Computed values

| compound | symmetry | method | unit-cell volume [Å³] | number of atoms in the cell |
|---|---|---|---|---|
| hcp Al | P63/mmc | PET-MAD-S 1.6 (machine-learned potential) | 32.02 | 2 |